crystal	space group	theory	remark	highest optical phonon frequency at Γ [cm-1]
Cu2ZnIn2Se5	Cm	r²SCAN	without LO-TO splitting	232